Calculations on Pb₄Ir₂Pt₂C₃N [Fmmm, orthorhombic] with PET-OMat-S (machine-learned potential) (remark: without LO-TO splitting) yield a highest zone-center phonon of 910 cm⁻¹. Calculations on Sn5GeSi4C2 [Cm] with r2SCAN (remark: without LO-TO splitting) yield a highest zone-center phonon of 786 cm⁻¹. Calculations on In2B3P2Sb3 [Imm2] (on the lattice of In2B3As2Sb3) with PBEsol (remark: without LO-TO splitting) yield a highest zone-center phonon of 542 cm⁻¹. Calculations on Ca₂MgAuN [P4/mmm, tetragonal] with HSE06 (remark: without LO-TO splitting) yield a highest zone-center phonon of 514 cm⁻¹. With r2SCAN, we obtain for SnV₄O₁₂ [C2, monoclinic] (remark: without LO-TO splitting) a highest zone-center phonon of 1063 cm⁻¹. Calculations on Mg4O3F2 [C2/m] with PBEsol (remark: without LO-TO splitting) yield a highest zone-center phonon of 587 cm⁻¹. Calculations on Sn2SiGeO8 [I-4m2] with HSE06 (remark: without LO-TO splitting) yield a highest zone-center phonon of 973 cm⁻¹. Calculations on ordered AlP₀.₂₅As₀.₅Sb₀.₂₅ [I4̄2m, tetragonal] (ε = +3% along [100], all other strain components zero) with GFN1-xTB (tight binding) (remark: without LO-TO splitting) yield a highest zone-center phonon of 390 cm⁻¹. Calculations on Ba₂Br₅ [Ibam, orthorhombic] ((001)-plane biaxial strain: -2.25%, cell clamped out of plane) with PBEsol (remark: without LO-TO splitting) yield a highest zone-center phonon of 158 cm⁻¹. Calculations on K₂LaRuO₆ [Fm3̄m, cubic] with BEEF-vdW (remark: without LO-TO splitting) yield a highest zone-center phonon of 736 cm⁻¹. With r²SCAN+rVV10, we obtain for tin telluride [Pnma, orthorhombic] (remark: without LO-TO splitting) a highest zone-center phonon of 149 cm⁻¹. With r²SCAN+rVV10, we obtain for HfGeTe [P4/nmm, tetragonal] (remark: without LO-TO splitting) a highest zone-center phonon of 214 cm⁻¹.